compound & symmetry & theory & formation energy [eV/atom] \\
\hline
Ba$_4$GeSb & Pnma, no. 62 & r2SCAN & -0.84 \\